Formula	Space group	Functional	Result
LaPd3In2	Pnma	r²SCAN	electron occupation of the 5d subshell per lanthanum atom 2.1; occupied La 5d band center relative to the Fermi level -2.69 eV; electron occupation of the 4f subshell per lanthanum atom 0.2; occupied La 4f band center relative to the Fermi level -2.23 eV; electron occupation of the 4d subshell per palladium atom 9.3; occupied Pd 4d band center relative to the Fermi level -3.10 eV
Tl3ScSe3	P21/m	r²SCAN+rVV10	electron occupation of the 6s subshell per thallium atom 1.8; Tl 6s-band center vs. VBM (occupied states) -4.97 eV; electron occupation of the 6p subshell per thallium atom 1.1; electron occupation of the 3d subshell per scandium atom 1.6; electron occupation of the 4p subshell per selenium atom 4.6; Se 4p-band center vs. VBM (occupied states) -2.36 eV
BaCa5	Cmmm	r²SCAN	electron occupation of the 5p subshell per barium atom 6.0; occupied Ba 5p band center relative to the Fermi level -14.35 eV
Gd2Ti2O5Te2	I4/mmm	r²SCAN+rVV10	electron occupation of the 5d subshell per gadolinium atom 1.7; occupied Gd 5d band center relative to the Fermi level -3.86 eV; electron occupation of the 4f subshell per gadolinium atom 7.1; occupied Gd 4f band center relative to the Fermi level -4.78 eV; electron occupation of the 3d subshell per titanium atom 2.0; occupied Ti 3d band center relative to the Fermi level -5.91 eV